Q: What does r2SCAN give for Ni$_{5}$PdZn$_{6}$ (space group No. 65)?
A: The density of states at the Fermi level is 0.26 per eV per atom.

Task: estimate the r2SCAN result for Ni3Co2Se8 (space group C2/m).
Answer: density of states at the Fermi level 0.43 per eV per atom

Q: What does r2SCAN give for LaRhC$_{2}$ (space group No. 9)?
A: The density of states at the Fermi level is 0.071 per eV per atom.

Q: What does r2SCAN give for Zr$_{3}$Zn$_{2}$ (space group No. 136)?
A: The density of states at the Fermi level is 0.99 per eV per atom.

Q: What does r2SCAN give for LaYC$_{3}$ (space group No. 199)?
A: The density of states at the Fermi level is 0.32 per eV per atom.

Task: estimate the r2SCAN result for MgNiIr2B (space group P4/mmm).
Answer: density of states at the Fermi level 0.29 per eV per atom

Task: estimate the r2SCAN result for Sc$_{6}$CoP$_{2}$ (space group No. 189).
Answer: density of states at the Fermi level 0.51 per eV per atom

Q: What does r2SCAN give for Hf$_{3}$Rh$_{2}$Cu (space group No. 123)?
A: The density of states at the Fermi level is 0.68 per eV per atom.

Q: What does r2SCAN give for Nb$_{3}$Ru$_{2}$Au (space group No. 123)?
A: The density of states at the Fermi level is 0.77 per eV per atom.

Task: estimate the r²SCAN+rVV10 result for Ba3Pd2Sb4 (space group C2/m).
Answer: density of states at the Fermi level 0.38 per eV per atom

Task: estimate the r2SCAN result for Hf$_{3}$Bi (space group No. 63).
Answer: density of states at the Fermi level 0.84 per eV per atom

Task: estimate the r2SCAN result for MgZrAu$_{4}$ (space group No. 65).
Answer: density of states at the Fermi level 0.33 per eV per atom